Calculated properties

CdZnGeSe4 (I-4); at 0 K, r2SCAN; largest component of the clamped Pockels tensor 5.13 pm/V; maximum n³r (clamped) 83.4 pm/V; highest ratio of constant-strain n³r to relative permittivity along the field 8.71 pm/V